Calculated properties

crystal & space group & method & result \\
\hline
MnCo3 & Fm-3m & DFT-r2SCAN & atomic volume 11.5 Å³/atom \\
CsHgScSe3 & Cmcm & DFT-r2SCAN & theoretical density 5.68 g cm⁻³; energy above the convex hull of competing phases 37 meV/atom; atomisation energy per atom 3.44 eV/atom \\
CsTaO2F2 & P4/mmm & DFT-HSE06 & atomic volume 17.2 Å³/atom \\
Cu2ThN2 & P-3m1 & DFT-HSE06 & calculated bandgap energy 1.41 eV \\